{"compound": "Sr2Cu2HfSe5", "space_group": "C2/m, no. 12", "method": "r2SCAN", "minimum interatomic distance [Å]": 2.412}
{"compound": "TiTe3", "space_group": "P4/mmm, no. 123", "system": "under biaxial strain of -1% in the (110) plane", "method": "PBEsol+DMFT", "largest persistent d-electron local moment in the paramagnet [μB]": 1.961, "maximum instantaneous local moment of a d shell [μB]": 2.238}
{"compound": "Sm3Co3Ga", "space_group": "Cmcm, no. 63", "method": "r2SCAN", "C11 [GPa]": 130, "C12 [GPa]": 56.5, "C13 [GPa]": 55.8, "C22 [GPa]": 88.5, "C23 [GPa]": 61.3, "C33 [GPa]": 103}
{"compound": "Ac2Sn2O7", "space_group": "Fd-3m", "system": "119Sn Mössbauer spectrum", "method": "r2SCAN", "tin isomer shift referenced to SnO2 or CaSnO3 [mm/s]": 0.16, "quadrupole splitting ΔEQ of Sn [mm/s]": -0.28, "electric field gradient Vzz at Sn [×10²¹ V/m²]": 3.36, "electric field gradient asymmetry η at the tin nucleus": 0.00}
{"compound": "Ti2Ir6B", "space_group": "Fm-3m", "system": "Nb substituting for Ti, 1 in 8", "method": "r²SCAN-L", "ΔE_sub [eV]": 0.80}
{"compound": "CdGa4Sb4Se", "space_group": "R3m", "method": "r²SCAN+rVV10", "density [g/cm^3]": 5.59, "decomposition energy (negative if stable) [meV/atom]": 7, "cohesive energy Ec [eV/atom]": 3.04}
{"compound": "Mg2Ni3Si", "space_group": "R-3m", "system": "(10-11) surface, ending in Mg over Ni", "method": "r2SCAN", "E_vac − EF [eV]": 3.98}
{"compound": "ScMgIrPt", "space_group": "P4mm, no. 99", "method": "r2SCAN", "B0 [GPa]": 155}